Computed values

- Fm-3m CdO(100) on P-4m2 AlInP2(100) [zincblende (110)]: r2SCAN+rVV10 ideal work of separation (W_sep) 1.48 J m-2, minimum atom–atom distance between film and substrate 1.69 Å